Mg3Pd7P4 in C2/m; DFT (r2SCAN); unit cell volume (Z = 2) 437.1 Å³; volume per atom 15.61 Å³
ordered TlI$_{0.5}$Br$_{0.5}$ in #123; DFT (PBEsol); cell volume 153.1 Å³; number of atoms in the cell 4
In$_2$GaP$_2$As in #156; DFT (PBE); cell volume V 154.5 Å³; number of formula units Z 1; volume per atom 25.76 Å³
B20 MnSi in #198; PET-OMat-S (machine-learned potential); unit cell volume 92.48 Å³; number of formula units Z 4
Au$_2$Ni$_2$Se$_5$ in #29; r²SCAN+rVV10; volume of the unit cell (Z = 8) 1340 Å³; volume per atom 18.61 Å³
LaGe$_2$ in #191; r²SCAN+rVV10; unit cell volume (Z = 1) 71.55 Å³
AlCr$_4$B$_5$ in #38; DFT (r2SCAN); volume of the unit cell 345.6 Å³; number of formula units Z 4; volume per atom 8.640 Å³
Hf$_2$AgCuK$_2$Te$_6$ in #38; rev-vdW-DF2; unit cell volume (Z = 2) 699.4 Å³; volume per atom 29.14 Å³
PtNb$_6$Ta in #200; DFT (r2SCAN); unit-cell volume (8 atoms) 142.7 Å³
Co2Al2SiGe in Imma; DFT (PBEsol); cell volume V (24 atoms) 322.9 Å³
AuK$_2$Cs$_2$Cl$_3$ in #123; DFT (r2SCAN); unit-cell volume (Z = 1) 314.6 Å³; volume per atom 39.32 Å³
Cs2WO3(TeO3) in Pnma; hybrid DFT (HSE06); volume of the unit cell 826.8 Å³; number of atoms in the cell 40; volume per atom 20.67 Å³
AuAgFe$_4$Y$_6$ in #139; HSEsol (remark: doubtful: it relaxed to a cell whose proportions differ from the given one's by over 8%); unit cell volume 535.2 Å³; number of formula units Z 2; volume per atom 22.30 Å³
In$_2$Ba$_4$S$_5$Te$_2$ in #127; PET-OMat-S (machine-learned potential); unit cell volume (Z = 2) 810.3 Å³
GaOF in #31; r²SCAN+D4; unit cell volume (Z = 2) 62.34 Å³
CuPt-ordered In$_{0.5}$Ga$_{0.5}$As; DFT (PBE); conventional cell volume (hexagonal axes) 320.5 Å³; number of atoms in the cell 12; volume per atom 26.71 Å³
Ca2Hg3Si in R-3m; PBE+D3(BJ); unit cell volume (hexagonal axes) 417.5 Å³; number of formula units Z 3; volume per atom 23.20 Å³
TaNb2W13 in Amm2; MACE-MPA-0 (machine-learned potential); cell volume V (Z = 2) 524.8 Å³
ordered Ti$_{0.75}$Hf$_{0.25}$Si in #47; DFT (PBE); unit cell volume 123.8 Å³; number of atoms in the cell 8
ZnCd$_4$MgS$_6$ in #156; PET-MAD-S 1.6 (machine-learned potential); cell volume 287.1 Å³; number of formula units Z 1
As2Se3 in C2/m; PBE+D3(BJ); conventional cell volume (Z = 4) 455.5 Å³
ZrAlO$_2$N in #156; rev-vdW-DF2; unit-cell volume 60.80 Å³; number of formula units Z 1
Mg2MoO5 in Cmcm; SevenNet-0 (machine-learned potential); volume of the unit cell 398.3 Å³; number of atoms in the cell 32
W$_2$TaCN$_2$ in #156; PET-OMat-S (machine-learned potential); cell volume V 64.10 Å³; number of atoms in the cell 6; volume per atom 10.68 Å³
Ir$_3$Nb$_3$Ge$_2$Si in #189; PET-OMat-S (machine-learned potential); cell volume V (9 atoms) 140.5 Å³
AlMg$_2$ in #194; DFT (PBEsol); unit cell volume (6 atoms) 121.1 Å³
HfNI in #59; r²SCAN+D4; volume of the unit cell (Z = 2) 144.8 Å³
Fe$_3$CoCs$_3$O$_8$ in #156; hybrid DFT (HSE06); unit cell volume (Z = 1) 303.4 Å³; volume per atom 20.23 Å³
W2O3S3 in Cmmm; DFT (PBEsol); unit cell volume (16 atoms) 299.6 Å³; volume per atom 18.73 Å³
In$_4$Cd$_3$Y in #123; DFT (PBE); unit cell volume 197.8 Å³; number of atoms in the cell 8
CuTa$_2$ in #69; vdW-DF-cx; volume of the unit cell (12 atoms) 188.4 Å³
TaZn$_2$Y$_2$N$_5$ in #166; DFT (r2SCAN); cell volume (hexagonal axes) 380.1 Å³; number of formula units Z 3; volume per atom 12.67 Å³